Simulation summary

We ran SevenNet-l3i5 (machine-learned potential) on FePdB2 in Pmc2_1 (remark: doubtful: it relaxed to a cell whose proportions differ from the given one's by over 8%) and found that its cell volume (Z = 2) is 77.59 Å³.
We ran PET-MAD-S 1.6 (machine-learned potential) on CaAg2ZnF8 in C2/m and found that its cell volume (Z = 2) is 343.6 Å³.
When NaBiS2 in R-3m is calculated with DFT-PBE, the cell volume (hexagonal axes) is 293.5 Å³ and the number of atoms in the cell is 12.
We ran PET-OMat-S (machine-learned potential) on MgZnSi in F-43m and found that its cell volume is 227.6 Å³, its number of atoms in the cell is 12 and its volume per atom is 18.97 Å³.
When Tl2TeI6 in P2_1/c is calculated with rVV10, the cell volume is 738.9 Å³ and the number of formula units Z is 2.
We ran r2SCAN+rVV10 on C4N5S3 in P2_1/c and found that its cell volume is 632.6 Å³, its number of atoms in the cell is 48 and its volume per atom is 13.18 Å³.
When AlNbRu2 in P4/mmm is calculated with DFT-PBEsol, the cell volume is 57.47 Å³, the number of formula units Z is 1 and the volume per atom is 14.37 Å³.
We ran GFN1-xTB (tight binding) on wurtzite BP in P63mc and found that its cell volume (4 atoms) is 47.93 Å³.
We ran DFT-PBEsol on LiAgIn2Se4 in I-4 and found that its cell volume is 424.6 Å³, its number of formula units Z is 2 and its volume per atom is 26.54 Å³.
When AgCuBr2 in P3m1 is calculated with PET-OMat-S (machine-learned potential), the cell volume is 107.0 Å³ and the number of atoms in the cell is 4.
We ran CHGNet 0.3.0 (machine-learned potential) on Cs2LiLaCl6 in I4/mmm and found that its cell volume is 641.0 Å³ and its number of atoms in the cell is 20.
When SnGe19Si12 in I-43m is calculated with DFT-r2SCAN, the cell volume (Z = 2) is 1407 Å³ and the volume per atom is 21.98 Å³.
We ran DFT-r2SCAN on Sn3CGe2 in I-4m2 and found that its cell volume (Z = 2) is 288.7 Å³.
When A-type Lu2O3 in P-3m1 is calculated with DFT-PBE, the cell volume (Z = 1) is 63.41 Å³ and the volume per atom is 12.68 Å³.
When GaSiCN in I2_12_12_1 is calculated with DFT-r2SCAN, the cell volume (Z = 4) is 171.7 Å³.
When SrTm2O4 in Pnma is calculated with DFT-r2SCAN, the cell volume is 390.9 Å³, the number of formula units Z is 4 and the volume per atom is 13.96 Å³.